{"formula": "AlMo in contact with a-Al2O3", "xc": "r2SCAN", "remark": "a learned potential made the glass", "work function of the parted electrode [eV]": 4.197, "unrelaxed work of separation [J/m²]": 1.600}
{"formula": "crystalline PtRu in contact with a-HfO2, with 2 interfacial O atoms per nm²", "xc": "r2SCAN", "remark": "a learned potential made the glass", "work function of the parted electrode [eV]": 5.696, "unrelaxed work of separation [J/m²]": 1.588}